{"compound": "KCrF2", "space_group": "#140", "method": "r2SCAN+U", "net magnetic moment per formula unit [μB]": 0.00}